Computed values

Formula	Space group	Theory	Result
cobalt platinum oxide Co2Pt2O7	Fd-3m	r²SCAN+U	plasma frequency 1.63 eV; rms Fermi velocity 1.68 ×10⁵ m/s; resistivity times mean free path 35.4 ×10⁻¹⁶ Ω m²; spin polarisation of current 100 %
Ti-Zn-Al compound Ti6Zn5Al	Cmmm	r²SCAN	plasma frequency 2.45 eV; rms Fermi velocity 2.36 ×10⁵ m/s; resistivity times mean free path 20.3 ×10⁻¹⁶ Ω m²; lowest plasma frequency 2.42 eV; highest plasma frequency 2.48 eV; resistivity times mean free path along best axis 20.0 ×10⁻¹⁶ Ω m²
Zr4NbTe4	I4/m	r²SCAN	plasma frequency 2.33 eV; rms Fermi velocity 3.38 ×10⁵ m/s; resistivity times mean free path 32.6 ×10⁻¹⁶ Ω m²; lowest plasma frequency 2.01 eV; highest plasma frequency 2.87 eV; resistivity times mean free path along best axis 21.7 ×10⁻¹⁶ Ω m²
Hf-Ta-In compound Hf2TaIn	P4/mmm	r²SCAN	plasma frequency 4.31 eV; rms Fermi velocity 4.35 ×10⁵ m/s; resistivity times mean free path 12.2 ×10⁻¹⁶ Ω m²; lowest plasma frequency 2.98 eV; highest plasma frequency 4.85 eV; resistivity times mean free path along best axis 10.0 ×10⁻¹⁶ Ω m²
Cu-Ag-In compound Cu2Ag3In4	C2/m	r²SCAN	plasma frequency 6.42 eV; rms Fermi velocity 10.4 ×10⁵ m/s; resistivity times mean free path 13.0 ×10⁻¹⁶ Ω m²; lowest plasma frequency 5.45 eV; highest plasma frequency 7.06 eV; resistivity times mean free path along best axis 11.5 ×10⁻¹⁶ Ω m²
Sc-Zr-Co-Pt compound ScZrCoPt	F-43m	r²SCAN	plasma frequency 2.44 eV; rms Fermi velocity 2.52 ×10⁵ m/s; resistivity times mean free path 24.0 ×10⁻¹⁶ Ω m²
radium bismuth magnesium oxide Ra3Bi2MgO9	P-3m1	r²SCAN	plasma frequency 0.50 eV; rms Fermi velocity 2.20 ×10⁵ m/s; resistivity times mean free path 664 ×10⁻¹⁶ Ω m²; lowest plasma frequency 0.50 eV; highest plasma frequency 0.51 eV; resistivity times mean free path along best axis 649 ×10⁻¹⁶ Ω m²
Pd-Pt-Al compound Pd2Pt3Al3	Immm	r²SCAN	plasma frequency 5.48 eV; rms Fermi velocity 7.07 ×10⁵ m/s; resistivity times mean free path 12.9 ×10⁻¹⁶ Ω m²; lowest plasma frequency 4.81 eV; highest plasma frequency 6.57 eV; resistivity times mean free path along best axis 9.90 ×10⁻¹⁶ Ω m²
Hf-Nb-Zn compound Hf5NbZn4	P4/mmm	r²SCAN	plasma frequency 3.48 eV; rms Fermi velocity 3.57 ×10⁵ m/s; resistivity times mean free path 15.8 ×10⁻¹⁶ Ω m²; lowest plasma frequency 1.66 eV; highest plasma frequency 4.10 eV; resistivity times mean free path along best axis 11.8 ×10⁻¹⁶ Ω m²
La-Cu-In compound LaCuIn4	Cmcm	r²SCAN	plasma frequency 4.06 eV; rms Fermi velocity 6.48 ×10⁵ m/s; resistivity times mean free path 21.2 ×10⁻¹⁶ Ω m²; lowest plasma frequency 3.59 eV; highest plasma frequency 4.45 eV; resistivity times mean free path along best axis 18.3 ×10⁻¹⁶ Ω m²
Zr-Ni-Ir compound ZrNi2Ir	P4/mmm	r²SCAN	plasma frequency 4.11 eV; rms Fermi velocity 3.63 ×10⁵ m/s; resistivity times mean free path 12.7 ×10⁻¹⁶ Ω m²; lowest plasma frequency 3.87 eV; highest plasma frequency 4.54 eV; resistivity times mean free path along best axis 9.06 ×10⁻¹⁶ Ω m²
zirconium niobium carbide Zr3NbC4	Cmmm	r²SCAN	plasma frequency 5.04 eV; rms Fermi velocity 7.59 ×10⁵ m/s; resistivity times mean free path 14.8 ×10⁻¹⁶ Ω m²; lowest plasma frequency 4.99 eV; highest plasma frequency 5.12 eV; resistivity times mean free path along best axis 14.4 ×10⁻¹⁶ Ω m²